Ge1 Li1 Se2 (#2), excess electron self-trapped as a small polaron | r2SCAN meta-GGA (remark: no self-trapped carrier was found) | EST 0.00 eV
Cd3 Mg1 Te4 (#121), small hole polaron | r²SCAN+rVV10 (remark: no self-trapped carrier was found) | EST 0.00 eV
Al1 Fe1 Ir1 Ti1 (#216), small hole polaron | r2SCAN meta-GGA (remark: no self-trapped carrier was found) | EST 0.00 eV
Ba2 F6 Zn1 (#139), small hole polaron | r2SCAN meta-GGA | EST 1.17 eV | height of the level above the top of the valence band 2.84 eV | structural distortion energy ΔE_dist 1.60 eV | hopping barrier 0.40 eV
Cu1 Ga1 Hg2 S4 (#82), excess electron self-trapped as a small polaron | r2SCAN meta-GGA (remark: no self-trapped carrier was found) | EST 0.00 eV
barium hexafluorostannate (#148), small hole polaron | r2SCAN meta-GGA | EST 1.67 eV | height of the level above the top of the valence band 4.20 eV | structural distortion energy ΔE_dist 2.53 eV
zircon-type scandium arsenate (#141), small hole polaron | r2SCAN meta-GGA | EST 0.54 eV | height of the level above the top of the valence band 2.06 eV | structural distortion energy ΔE_dist 1.52 eV | hopping barrier 0.03 eV
cesium tetrathioarsenate (#62), small hole polaron | r²SCAN+rVV10 | EST 0.51 eV | height of the level above the top of the valence band 1.48 eV | structural distortion energy ΔE_dist 0.97 eV